crystal & space group & theory & remark & result \\
\hline
SrZn$_{2}$GaSn & Imm2, No. 44 & HSE06 & - & cell volume 224.8 Å³; number of atoms in the cell 10 \\
MnSi2B2O8 & P321 & r2SCAN+U & - & unit cell volume 131.2 Å³; number of atoms in the cell 13 \\
CdNiO2 & Pmmm & PET-OMat-S (machine-learned potential) & - & cell volume V (Z = 1) 47.22 Å³; volume per atom 11.80 Å³ \\
CsRbO$_{2}$ & C222$_{1}$, No. 20 & MACE-MPA-0 (machine-learned potential) & - & conventional cell volume 420.6 Å³; number of formula units Z 4 \\
Sn$_{3}$Zn$_{2}$SeTe$_{4}$ & R3m, No. 160 & PET-MAD-S 1.6 (machine-learned potential) & doubtful: it relaxed to a cell whose proportions differ from the given one's by over 8% & conventional cell volume (hexagonal axes) 940.1 Å³; number of atoms in the cell 30 \\
WCl6 & R-3 & r2SCAN+rVV10 & - & unit-cell volume (hexagonal axes, 21 atoms) 526.9 Å³; volume per atom 25.09 Å³ \\
TiRhAl$_{2}$ & Pmc2$_{1}$, No. 26 & PBEsol & - & volume of the conventional unit cell 116.5 Å³; number of atoms in the cell 8 \\
HfAuGe2 & P4/nmm & r²SCAN & - & unit cell volume (8 atoms) 142.6 Å³ \\
ZrNbC & P-3m1 & PBEsol & - & volume of the unit cell (12 atoms) 181.7 Å³ \\
TaWS$_{2}$Se$_{2}$ & Cm, No. 8 & r2SCAN+D3(BJ) & - & cell volume (12 atoms) 238.3 Å³ \\
SrLaFeSnO$_{6}$ & Pc, No. 7 & PET-OMat-S (machine-learned potential) & not the ground state & conventional cell volume (Z = 2) 263.6 Å³ \\
AlTaS4 & P2/m & rev-vdW-DF2 & - & cell volume V (Z = 1) 120.9 Å³ \\
NiFe & P4/nmm, No. 129 & MEAM (force field) & - & unit cell volume 45.80 Å³; number of atoms in the cell 4 \\
Cu2CdSiS2Te2 & C2 & PBEsol & - & conventional cell volume (16 atoms) 362.1 Å³ \\
Ru$_{7}$Ga$_{3}$ & C2/m, No. 12 & PET-OMAD-S (machine-learned potential) & - & unit-cell volume 270.8 Å³; number of formula units Z 2; volume per atom 13.54 Å³ \\
Mn4AgC2As & P-6m2 & BEEF-vdW & - & cell volume (Z = 1) 95.44 Å³ \\